Calculated properties

crystal  space group  method  remark  result
trigonal titanium molybdenum nitride (TiMoN)  P3m1  DFT-r2SCAN  -  conventional cell volume (Z = 1) 36.44 Å³
hcp Mg  P63/mmc  rev-vdW-DF2  -  conventional cell volume (2 atoms) 45.58 Å³; volume per atom 22.79 Å³
tetragonal BaY$_{2}$MgAl$_{2}$Hf$_{2}$O$_{12}$  I$\bar{4}$2d  HSEsol  -  conventional cell volume 2016 Å³; number of atoms in the cell 160
cubic TiV$_{2}$W intermetallic  Fm$\bar{3}$m  DFT-r2SCAN  -  conventional cell volume (16 atoms) 240.0 Å³
Ba3B6SnGeO16  P1  MACE-MPA-0 (machine-learned potential)  -  conventional cell volume (27 atoms) 344.7 Å³; volume per atom 12.77 Å³
B-tantalum(V) oxide  C2/c  DFT-PBEsol  -  conventional cell volume 335.2 Å³; number of formula units Z 4; volume per atom 11.97 Å³
CaMgSi  P4/nmm  SCAN  -  conventional cell volume (6 atoms) 138.8 Å³
tetragonal TiMoPt$_{4}$Ag$_{2}$ intermetallic  P$\bar{4}$m2  SevenNet-0 (machine-learned potential)  -  conventional cell volume (8 atoms) 127.7 Å³
orthorhombic hafnium platinum germanide (HfPtGe)  Pnma  DFT-PBEsol  -  conventional cell volume 198.2 Å³; number of formula units Z 4
rhombohedral potassium lithium antimonide (KLi$_{2}$Sb)  R$\bar{3}$m  DFT-PBEsol  -  conventional cell volume (hexagonal axes) 325.9 Å³; number of atoms in the cell 12
TiO2-II  Pbcn  SevenNet-0 (machine-learned potential)  -  conventional cell volume (12 atoms) 126.0 Å³
Na4TiS4  Pnma  r2SCAN+rVV10  -  conventional cell volume (36 atoms) 809.6 Å³
diamond (carbon)  -  DFT-PBEsol  -  conventional cell volume (8 atoms) 45.41 Å³
orthorhombic gallium(II) selenide  Amm2  PET-MAD-S 1.6+D3(BJ) (machine-learned potential)  -  conventional cell volume 390.1 Å³; number of formula units Z 8
rhombohedral In$_{8}$TeS$_{7}$  R3m  r2SCAN+rVV10  -  conventional cell volume (hexagonal axes) 1336 Å³; number of formula units Z 3
trigonal In$_{2}$Al$_{4}$P$_{3}$Bi$_{3}$  P3m1  MACE-MPA-0 (machine-learned potential)  doubtful: it relaxed to a cell whose proportions differ from the given one's by over 8%  conventional cell volume (12 atoms) 336.2 Å³
orthorhombic hafnium tin oxide (HfSnO$_{4}$)  Pnc2  SevenNet-0 (machine-learned potential)  -  conventional cell volume 148.9 Å³; number of atoms in the cell 12; volume per atom 12.41 Å³
Ba5Sb3Cl  P63/mcm  DFT-PBE  -  conventional cell volume 702.2 Å³; number of formula units Z 2
monoclinic francium potassium tin sulfide (FrKSnS$_{3}$)  C2/m  r2SCAN+rVV10  -  conventional cell volume (Z = 4) 794.9 Å³; volume per atom 33.12 Å³
trigonal Pb$_{2}$Hg$_{4}$STe$_{5}$  P3m1  DFT-PBEsol  -  conventional cell volume (12 atoms) 429.9 Å³; volume per atom 35.83 Å³
triclinic TiSi$_{2}$GeO$_{8}$  P$\bar{1}$  PET-OMAD-S (machine-learned potential)  -  conventional cell volume 105.9 Å³; number of formula units Z 1
cubic vanadium iron ruthenium germanide (VFeRuGe)  F$\bar{4}$3m  DFT-r2SCAN  -  conventional cell volume 205.8 Å³; number of formula units Z 4; volume per atom 12.86 Å³
orthorhombic calcium thorium bromide (CaThBr$_{6}$)  Pmma  r2SCAN+rVV10  -  conventional cell volume 465.4 Å³; number of atoms in the cell 16
monoclinic Hf$_{3}$PtS$_{4}$Te$_{4}$  P2/m  rev-vdW-DF2  -  conventional cell volume 309.7 Å³; number of formula units Z 1